First-principles data

When MgSb (Pbca) is calculated with r²SCAN+rVV10, the elastic constant (C44) is 9.3 GPa, the elastic constant (C55) is 33.5 GPa and the elastic constant (C66) is 22.8 GPa.
When rhombohedral MnPt2Sn4 (R-3m) is calculated with r2SCAN, the elastic constant (C11) is 142 GPa, the elastic constant (C12) is 72.3 GPa, the elastic constant (C13) is 61.7 GPa, the elastic constant (C33) is 176 GPa, the elastic constant (C44) is 46.4 GPa and the elastic constant (C14) is 0.8 GPa.